DFT results

1. Nb(110)–tetragonal zirconia-type ZrO2(101) interface: r2SCAN+rVV10 with HSE06 band edges n-SBH 1.38 eV
2. Cu(111)–Sr-terminated SrHfO3(010) interface: r2SCAN+rVV10 with HSE06 band edges n-SBH 2.53 eV
3. I4/m Nb5Se4(110) on P21/m ZrS3(001): r2SCAN+rVV10 with HSE06 band edges (remark: this method failed a lab check: a barrier's change between two metals on one substrate) n-SBH 0.268 eV, p-SBH 1.70 eV
4. 1L-WSe2/Ru(10-10): r2SCAN+rVV10 with HSE06 band edges (remark: this method failed a lab check: a barrier's change between two contacts, against spectra) n-SBH 0.859 eV, p-SBH 0.89 eV
5. Ni2Si/CdS(10-10): r2SCAN with HSE06 band edges (remark: this method failed a lab check: a barrier's change between two contacts on one III–V crystal; this method failed a lab check: a barrier's change between two nitrides or other such compounds on Si or Ge) n-SBH 0.36 eV, p-SBH 1.80 eV
6. LaBi(100) [Fm-3m] on a Cs2ZrCl6(100) [Fm-3m] substrate: r2SCAN+rVV10 with HSE06 band edges (remark: this method failed a lab check: a barrier's change between two metals on one substrate) n-SBH 1.06 eV, p-SBH 3.86 eV
7. 1L-GeS/Nb2CS2: r2SCAN+rVV10 with HSE06 band edges (remark: this method failed a lab check: a barrier's change between two contacts, against spectra) n-SBH 2.13 eV, p-SBH 0.271 eV
8. Nb3B4(101) [Immm] on a Lu2O3(110) [Ia-3] substrate: r2SCAN+rVV10 with HSE06 band edges (remark: this method failed a lab check: a barrier's change between two metals on one substrate) n-SBH 1.94 eV, p-SBH 3.77 eV
9. 1L-WSe2 with an a-Hf0.7B0.3O1.85 overlayer: r2SCAN with hybrid band edges (remark: a learned potential made the glass; this method failed its lab check) conduction band offset E_c(insulator) − E_c(semiconductor) 1.556 eV, valence band offset E_v(semiconductor) − E_v(insulator) 3.497 eV
10. P42/mnm IrO2(110) on C2/m Lu2Si2O7(010), fit 2: r2SCAN+rVV10 with HSE06 band edges (remark: this method failed a lab check: a barrier's change between two metals on one substrate) n-SBH 5.01 eV, p-SBH 1.71 eV
11. Sr5Si3/Si(100), with In segregated at the interface: r2SCAN with HSE06 band edges (remark: this method failed its lab check) n-SBH 0.37 eV, p-SBH 0.75 eV
12. Au on AlGaSb2(110): r2SCAN with HSE06 band edges (remark: this method failed a lab check: a barrier's change between two contacts on one III–V crystal; this method failed a lab check: a barrier's change between two nitrides or other such compounds on Si or Ge) n-SBH 0.564 eV, p-SBH 0.284 eV